First-principles data

Within r2SCAN, spinel CuHf₂S₄ is found to have a real part of the relative permittivity at 633 nm of 12 and an imaginary dielectric function ε2(633 nm) of 3.8.
Fe2Co2NiIrAl2 in P-4m2 was studied in r2SCAN, where its real part of the relative permittivity at 633 nm equals 8.7 and its imaginary dielectric function ε2(633 nm) equals 24.
Within r2SCAN, SrCaLa₂Ni in No. 123 is found to have a real part of the relative permittivity at 633 nm of -6.7 and an imaginary dielectric function ε2(633 nm) of 17.
VRh3Zn2 in Cmmm was studied in r2SCAN, where its real part of the relative permittivity at 633 nm equals 14 and its imaginary dielectric function ε2(633 nm) equals 34.
TaP₂ in No. 12 was studied in r2SCAN, where its real part of the relative permittivity at 633 nm equals 20 and its imaginary dielectric function ε2(633 nm) equals 14.
Within r2SCAN, Ti₂Pd₉Sb in No. 123 is found to have a real part of the relative permittivity at 633 nm of 2.6 and an imaginary dielectric function ε2(633 nm) of 44.
Within r2SCAN, Ag₅InSn in No. 123 is found to have a real part of the relative permittivity at 633 nm of -13 and an imaginary dielectric function ε2(633 nm) of 9.4.
Within r2SCAN, Pd5In2Ge in Pbam is found to have a real part of the relative permittivity at 633 nm of -5.1 and an imaginary dielectric function ε2(633 nm) of 15.
NbPdGa₂ in No. 123 was studied in r2SCAN, where its real part of the relative permittivity at 633 nm equals 2.0 and its imaginary dielectric function ε2(633 nm) equals 19.
Zr2Ni4AlSi3 in P-4m2 was studied in r2SCAN, where its real part of the relative permittivity at 633 nm equals 2.7 and its imaginary dielectric function ε2(633 nm) equals 15.
Ru₂HfIn in No. 123 was studied in r2SCAN, where its real part of the relative permittivity at 633 nm equals 14 and its imaginary dielectric function ε2(633 nm) equals 16.
Within r2SCAN, Ti₂VIn in No. 123 is found to have a real part of the relative permittivity at 633 nm of 13 and an imaginary dielectric function ε2(633 nm) of 19.